| Crystal | Symmetry | Theory | Remark | Result |
|---|---|---|---|---|
| CaTcRuGe2 | I-4m2 | DFT-r2SCAN | - | unit-cell volume 182.7 Å³; number of formula units Z 2 |
| Cu6TiZr2Hf3 | Cmm2 | DFT-HSE06 | - | unit-cell volume 403.1 Å³; number of atoms in the cell 24 |
| Mg2Ho | P6_3/mmc | DFT-r2SCAN | - | cell volume (12 atoms) 306.5 Å³ |
| GaInP2 | Cmmm | DFT-PBEsol | - | unit cell volume 382.8 Å³; number of formula units Z 4 |
| Ga5AlTe6 | Cm | r2SCAN+D3(BJ) | - | unit cell volume 735.1 Å³; number of atoms in the cell 24 |
| IrRu3 | Pmmn | MS-B86bl | - | cell volume V (8 atoms) 108.4 Å³ |
| AlScK2F4Cl4 | I4/mmm | DFT-HSE06 | - | cell volume V (24 atoms) 491.3 Å³ |
| MgTi2Mo | P4/mmm | DFT-r2SCAN | - | volume of the unit cell 70.84 Å³; number of formula units Z 1 |
| Y2GaS | Cmcm | r2SCAN+rVV10 | - | cell volume (16 atoms) 356.0 Å³ |
| EuMnO2 | R-3m | MACE-MPA-0 (machine-learned potential) | not the ground state | conventional cell volume (hexagonal axes, 12 atoms) 169.1 Å³; volume per atom 14.09 Å³ |
| silver aluminate (AgAlO2) | P6_3/mmc | DFT-PBEsol | - | conventional cell volume 87.65 Å³; number of atoms in the cell 8; volume per atom 10.96 Å³ |
| Al7Ag | R-3m | EAM (force field) | - | unit cell volume (hexagonal axes) 398.9 Å³; number of atoms in the cell 24 |
| TiV4W | F-43m | TM | - | unit-cell volume 343.1 Å³; number of formula units Z 4 |
| CdPd5P | P4/mmm | DFT-r2SCAN | - | volume of the conventional unit cell (7 atoms) 108.4 Å³; volume per atom 15.48 Å³ |
| CaBa2Si6 | R-3 | DFT (LDA) | - | unit cell volume (hexagonal axes) 619.5 Å³; number of atoms in the cell 27 |
| NiZnScMg | F-43m | PET-OMat-S (machine-learned potential) | - | cell volume (Z = 4) 261.8 Å³; volume per atom 16.37 Å³ |